DFT results

amorphous Si94Zr6 oxynitride with 93% N by r2SCAN+rVV10 (remark: a learned potential made the glass) => electronic dielectric constant 4.26, ε(0) 9.18
amorphous Se0.52Sb0.48 by r2SCAN+rVV10 (remark: a learned potential made the glass) => electronic dielectric constant 13.0, ε(0) 34.4
amorphous Al87Si13 oxide by r2SCAN+rVV10 (remark: a learned potential made the glass) => electronic dielectric constant 2.72, ε(0) 7.88
amorphous Si0.89Y0.11Ox by r2SCAN+rVV10 (remark: a learned potential made the glass; the cells have voids) => electronic dielectric constant 2.32, ε(0) 4.94